DFT results

UCo3 in R-3m
functional: r²SCAN
conventional cell volume (hexagonal axes, 36 atoms): 497.2 Å³

CsYTa2O7 in P4/mmm
functional: r²SCAN
cell volume V: 168.7 Å³
number of atoms in the cell: 11